Computed values

Calculations on Ti3Si2O (C2/m) with PBEsol+DMFT yield a maximum PM-phase persistent d-shell moment of 0.147 Bohr magnetons, a largest unscreened (instantaneous) d-shell local moment of 1.616 Bohr magnetons and a quasiparticle mass enhancement factor m*/mb of 1.217.
With PBEsol+DMFT, we obtain for monoclinic RhMnNi2Se8 (C2/m) (under an applied pressure of 2 GPa) (remark: not the ground state) a maximum PM-phase persistent d-shell moment of 3.135 Bohr magnetons and a largest unscreened (instantaneous) d-shell local moment of 3.382 Bohr magnetons.
With PBEsol+DMFT, we obtain for tetragonal SrMo2O4 (I4_1/amd) (remark: doubtful: the run may have ended in a false, metastable or unconverged electronic or spin state) a maximum PM-phase persistent d-shell moment of 2.326 Bohr magnetons and a largest unscreened (instantaneous) d-shell local moment of 2.619 Bohr magnetons.
With PBEsol+DMFT, we obtain for L12 VPd3 (uniaxially strained by +0.75% along [111]) (remark: not the ground state) a maximum PM-phase persistent d-shell moment of 1.737 Bohr magnetons, a largest unscreened (instantaneous) d-shell local moment of 2.447 Bohr magnetons and a quasiparticle mass enhancement factor m*/mb of 2.591.
Calculations on Mn2FeIr (Fm-3m) with PBEsol+DMFT yield a maximum PM-phase persistent d-shell moment of 3.340 Bohr magnetons and a largest unscreened (instantaneous) d-shell local moment of 3.560 Bohr magnetons.
Calculations on Bi substituting for Se in 1T-vanadium diselenide (P-3m1) (substituted fraction x = 1/18) with PBEsol+DMFT (remark: doubtful: the cells may differ in a second way, such as a distortion that only some of them made, so their differences needn't come from the stated change) yield a maximum PM-phase persistent d-shell moment of 0.974 Bohr magnetons and a largest unscreened (instantaneous) d-shell local moment of 2.045 Bohr magnetons.
Calculations on trigonal Mo3VSeTe7 (P3m1) with PBEsol+DMFT yield a maximum PM-phase persistent d-shell moment of 0.763 Bohr magnetons and a largest unscreened (instantaneous) d-shell local moment of 2.002 Bohr magnetons.
With PBEsol+DMFT, we obtain for orthorhombic WV2CN2 (Fmmm) (at the lattice parameters of CrV2CN2) a maximum PM-phase persistent d-shell moment of 0.427 Bohr magnetons, a largest unscreened (instantaneous) d-shell local moment of 1.784 Bohr magnetons and a quasiparticle mass enhancement factor m*/mb of 1.468.